DFT results

Crystal; Symmetry; Theory; Remark; Result
dimagnesium silicide (Mg₂Si); Fm-3m, #225; PW91; -; "unit cell volume 262.0 Å³; number of atoms in the cell 12"
barium carbonate (BaCO₃); R3m, #160; MACE-MPA-0+D3(BJ) (machine-learned potential); -; "unit cell volume (hexagonal axes) 233.5 Å³; number of atoms in the cell 15"
LaNi2Al10; Cmcm; r²SCAN; -; "unit cell volume 833.0 Å³; number of atoms in the cell 52"
LuI2; P-3m1; r2SCAN+rVV10; -; unit cell volume (Z = 1) 101.4 Å³
ScTiPt; P-62m, #189; r²SCAN; -; "unit cell volume 166.8 Å³; number of atoms in the cell 9"
PrPdSn; P-62m, #189; r²SCAN; -; "unit cell volume (9 atoms) 209.1 Å³; volume per atom 23.23 Å³"
Zr₂Sn; P4/nmm, #129; r2SCAN+D3(BJ)-ATM+SOC; -; "unit cell volume 136.4 Å³; number of formula units Z 2"
potassium dichloroargentate(I) (KAgCl₂); P-4m2, #115; PBEsol; -; "unit cell volume 104.0 Å³; number of formula units Z 1"
hafnium(IV) silicate (HfSiO₄); P6₃mc, #186; PBE; -; unit cell volume (12 atoms) 285.1 Å³
NbWO₅; I4mm, #107; MACE-MPA-0 (machine-learned potential); -; "unit cell volume 268.6 Å³; number of formula units Z 2"
TaV₅Rh₂; P-4m2, #115; PET-OMAD-S (machine-learned potential); -; "unit cell volume 110.1 Å³; number of formula units Z 1"
AlCr₂VO₆; R3, #146; r2SCAN+U; -; "unit cell volume (hexagonal axes) 285.9 Å³; number of formula units Z 3; volume per atom 9.530 Å³"
Ti₂CoAl₅; P4/mmm, #123; r²SCAN; doubtful; "unit cell volume (Z = 1) 117.8 Å³; volume per atom 14.73 Å³"
ScNi₂In; Immm, #71; HISS; -; unit cell volume (Z = 2) 120.0 Å³
Fe2Ga2S5; P-3m1; rVV10; not the ground state; "unit cell volume (9 atoms) 173.6 Å³; volume per atom 19.29 Å³"
Ca₄Se₃O; Pm-3m, #221; PBEsol; -; unit cell volume (Z = 1) 183.7 Å³
SnSi₃; P3m1, #156; PET-MAD-S 1.6 (machine-learned potential); -; "unit cell volume 188.5 Å³; number of atoms in the cell 8"
KTl2TaSe4; I-42m; r2SCAN+rVV10; -; "unit cell volume (Z = 2) 491.4 Å³; volume per atom 30.71 Å³"
GeSi₃; C2, #5; GFN1-xTB (tight binding); -; "unit cell volume 331.9 Å³; number of formula units Z 4; volume per atom 20.74 Å³"
ScCoSn; Fmmm, #69; SevenNet-0 (machine-learned potential); doubtful: it relaxed to a cell whose proportions differ from the given one's by over 8%; "unit cell volume 429.2 Å³; number of formula units Z 8"
Zr4SiN2; Cmcm; r²SCAN; -; unit cell volume (Z = 4) 430.1 Å³
TaMoSe₃Br; P3m1, #156; r2SCAN+D4; -; unit cell volume (Z = 1) 140.1 Å³
YAg₂Ga; P6₃/mmc, #194; r²SCAN; -; "unit cell volume 162.6 Å³; number of formula units Z 2"
Sc3Ru4Sb; R-3m; r²SCAN; -; unit cell volume (hexagonal axes, Z = 3) 390.7 Å³
Ag3Cu5; Cm; PBEsol; -; "unit cell volume 216.1 Å³; number of atoms in the cell 16; volume per atom 13.51 Å³"
CsMgBe₃F₉; P-6c2, #188; r²SCAN; -; "unit cell volume (Z = 2) 383.9 Å³; volume per atom 13.71 Å³"
WRu2; I41/amd; MACE-MPA-0 (machine-learned potential); -; "unit cell volume 353.5 Å³; number of atoms in the cell 24; volume per atom 14.73 Å³"
MnCoIn; F-43m, #216; PBEsol; -; "unit cell volume (Z = 4) 208.7 Å³; volume per atom 17.39 Å³"
CdIn₂GeN₄; Pc, #7; r²SCAN; -; "unit cell volume 229.4 Å³; number of atoms in the cell 16"
Nd₃CuO₆; P2/m, #10; r²SCAN; -; "unit cell volume 141.1 Å³; number of formula units Z 1"
HfZrGa₂; I4₁md, #109; r²SCAN; -; "unit cell volume 300.2 Å³; number of atoms in the cell 16; volume per atom 18.76 Å³"
AgTlS; Pnma; PBEsol; -; "unit cell volume 275.7 Å³; number of formula units Z 4"